crystalline HfZrC$_2$ gate electrode on HfO$_2$, with 7 O/nm² at the interface by r2SCAN (remark: a learned potential made the glass; this method failed its lab check) -> eWF 3.612 eV
largely disordered CdTc gate electrode on HfO$_2$, with 2 O/nm² at the interface by r2SCAN (remark: a learned potential made the glass; this method failed its lab check) -> eWF 4.395 eV